SrNb2O6 (P21/c), (012) surface, ending in 2 O over SrO2 by r2SCAN meta-GGA -> surface formation energy 0.85 J m⁻²
Cr6Ge5SiTi3Zr3 (P-62m), (11-21)-oriented surface by r2SCAN meta-GGA -> surface formation energy 2.05 J m⁻²
As2CaRu2 (I4/mmm), (001)-oriented surface, outermost layer half a plane of Ca, subsurface As by r2SCAN meta-GGA -> surface formation energy 0.73 J m⁻²
Ce2Si7 (Cmmm), (110)-oriented surface, 22.8 Å film by r2SCAN meta-GGA -> surface formation energy 1.05 J m⁻²